Computed values

compound	space group	method	result
beta-chromic arsenate	-	r2SCAN+U	1D u<sub>rms</sub>(Cr) at 0 K 0.037 Å; 1D u<sub>rms</sub>(As) at 0 K 0.033 Å; 1D u<sub>rms</sub>(O) at 0 K 0.054 Å
FeRuP<sub>4</sub>	P2/m, No. 10	r2SCAN	1D u<sub>rms</sub>(Fe) at 0 K 0.034 Å; 1D u<sub>rms</sub>(Ru) at 0 K 0.029 Å; 1D u<sub>rms</sub>(P) at 0 K 0.042 Å
monoclinic silicon monoarsenide	-	r2SCAN+rVV10	1D u<sub>rms</sub>(Si) at 0 K 0.049 Å; 1D u<sub>rms</sub>(As) at 0 K 0.043 Å
K4PtAs2	R-3m	r2SCAN+rVV10	1D u<sub>rms</sub>(K) at 0 K 0.070 Å; 1D u<sub>rms</sub>(Pt) at 0 K 0.041 Å; 1D u<sub>rms</sub>(As) at 0 K 0.054 Å
K<sub>3</sub>Cr<sub>11</sub>S<sub>18</sub>	C2/m, No. 12	r2SCAN	1D u<sub>rms</sub>(K) at 0 K 0.069 Å; 1D u<sub>rms</sub>(Cr) at 0 K 0.042 Å; 1D u<sub>rms</sub>(S) at 0 K 0.048 Å
YAuAl	Pnma, No. 62	r2SCAN	1D u<sub>rms</sub>(Y) at 0 K 0.040 Å; 1D u<sub>rms</sub>(Au) at 0 K 0.033 Å; 1D u<sub>rms</sub>(Al) at 0 K 0.054 Å
Li4SrCaSi2O8	Pbcm	r2SCAN	1D u<sub>rms</sub>(Li) at 0 K 0.077 Å; 1D u<sub>rms</sub>(Sr) at 0 K 0.042 Å; 1D u<sub>rms</sub>(Ca) at 0 K 0.047 Å; 1D u<sub>rms</sub>(Si) at 0 K 0.041 Å; 1D u<sub>rms</sub>(O) at 0 K 0.056 Å
Ta<sub>2</sub>RuPtSn<sub>2</sub>	I-42d, No. 122	r2SCAN	1D u<sub>rms</sub>(Ta) at 0 K 0.028 Å; 1D u<sub>rms</sub>(Ru) at 0 K 0.031 Å; 1D u<sub>rms</sub>(Pt) at 0 K 0.027 Å; 1D u<sub>rms</sub>(Sn) at 0 K 0.032 Å